Computed values

crystal  space group  system  functional  remark  result
a-La0.8Al0.2O1.5/4H-SiC heterojunction  -  -  r²SCAN with hybrid band edges  a learned potential made the glass; this method failed a lab check: barrier for electrons  barrier height for electrons going from 4H-SiC to La0.8Al0.2O1.5 0.526 eV
Pt4CuBe2  I4/mmm  (107) surface  r2SCAN meta-GGA  -  work function 5.31 eV
Sr2TaNbF14  Pm, monoclinic  -  PET-OMAD-S+D3(BJ) (machine-learned potential)  -  mean atomic volume 12.8 Å³ per atom
Ca6Ga2Bi  Immm, orthorhombic  -  r2SCAN meta-GGA  -  number of electrons per f.u. not assigned to any atom 0.39
K3Ca2NpO6  C2/m, monoclinic  -  r²SCAN+U  -  local magnetic moment on Np 1.87 μB
NiVSe2  P21/m, monoclinic  -  HSE06 hybrid DFT  -  theoretical band-gap energy 0.37 eV
CaPt2Be2  I4/mmm  -  DFT-LDA  -  mean atomic volume 14.7 Å³ per atom
coesite (SiO2)  C2/c  N on O's site, site 8f at 0.21 0.46 0.98, in the growth that favours it most  r²SCAN with HSE06 band edges  -  defect formation energy at mid-gap 2.26 eV
Hf2NbRh5  Pbam, orthorhombic  -  r2SCAN meta-GGA  -  ε′(633 nm) 6.3; ε_2 at 633 nm 24
SrAu2Sn2  I4/mmm, tetragonal  -  r2SCAN meta-GGA  -  CIE 1976 lightness 80; color coordinate a* 8; CIELAB b* 16; CIELAB chroma C* 18
CdRhNiSn  F-43m, cubic  -  rSCAN  doubtful: it includes the strain energy of another functional's geometry  E_f -0.17 eV/atom
LiAlSe2  I-42d, tetragonal  -  DFT-LDA  -  E_f -1.08 eV/atom
Y5Si3  P63/mcm  interstitial He  r2SCAN meta-GGA  -  binding energy of a single interstitial He atom -1.45 eV; ΔV_rel(He_i) 4.6 Å3; net cell magnetic moment change ΔM for one added He atom 0.00 μB
LiHg2InS4  Pmn21, orthorhombic  -  HSE06 hybrid DFT  -  theoretical band-gap energy 1.88 eV
Pt2B  P21/c, monoclinic  -  r2SCAN meta-GGA  -  ε′(633 nm) -5.9; ε_2 at 633 nm 19
Sc3MgCu8  P3m1, trigonal  -  r2SCAN meta-GGA  -  reflectivity at 450 nm 54 %; reflectivity at 550 nm 56 %; reflectivity at 633 nm 64 %; reflectivity at 650 nm 64 %